1. Tm6ReO12 (thulium rhenium oxide) [R-3]: DFT-r2SCAN E_f -3.6 eV atom⁻¹
2. AgAsIn3SbSe2 [Pm], 2/2 superlattice: DFT-PBEsol E_f -0.2 eV atom⁻¹